Simulation summary

LiSr3TcO6 (space group R-3c) | r²SCAN | magnetic moment per formula unit 0.00 μB
cubic perovskite BaPaO3 | HSE (remark: other calculations of this phase find no net moment) | magnetic moment per formula unit 1.00 μB
Ba2In2Te3 (space group R-3m) | r2SCAN+rVV10 | magnetic moment per formula unit 0.00 μB
BaCo4B4 (space group P42/n) | r²SCAN | magnetic moment per formula unit 2.04 μB
BaLaCoTaO6 (space group Cm) | r2SCAN+U | magnetic moment per formula unit 0.00 μB
KAg(OH)2 (space group C2/m) | HSE | magnetic moment per formula unit 0.00 μB
TaNi2Rh (space group I4/mmm) | r2SCAN+rVV10 | magnetic moment per formula unit 0.00 μB
FePtCu2 (space group I-4m2) | HSE03 | magnetic moment per formula unit 3.74 μB
Sc2IrIn (space group Fm-3m) | GGA-PBE | magnetic moment per formula unit 0.00 μB
MnNi2Al (space group P4/mmm) | EV93 | magnetic moment per formula unit 4.32 μB
CdAlCl4 (space group P-1) | r2SCAN+D4 | magnetic moment per formula unit 0.00 μB
HgZn2Se2S (space group Cmc21) | r2SCAN+rVV10 | magnetic moment per formula unit 0.00 μB
Ga4AlGeSb4 (space group I-4) | r²SCAN | magnetic moment per formula unit 0.00 μB
AgAuNi2F6 (space group Cmcm) | PBE+U | magnetic moment per formula unit 0.00 μB
SrMgH4 (space group Cmc21) | r²SCAN | magnetic moment per formula unit 0.00 μB
FeAl7Ta16O48 (space group Cmmm) | r²SCAN | magnetic moment per formula unit 1.00 μB
TiWO4 (space group Cmmm) | r2SCAN+rVV10 | magnetic moment per formula unit 0.00 μB
B2 ScAl | r²SCAN | magnetic moment per formula unit 0.00 μB
Ga7As3O18 (space group P-1) | r²SCAN | magnetic moment per formula unit 0.00 μB
Fe2Rh3Si (space group C2/m) | r²SCAN | magnetic moment per formula unit 0.00 μB
MgHg2Se3 (space group Imm2) | r2SCAN+rVV10 | magnetic moment per formula unit 0.00 μB
pyrochlore-type lead(II) titanate | GGA-PBE | magnetic moment per formula unit 0.00 μB
ThMoTe2O9 (space group C2/c) | r²SCAN | magnetic moment per formula unit 0.00 μB
KEuPSe4 (space group P21/m) | r2SCAN0 | magnetic moment per formula unit 7.0 μB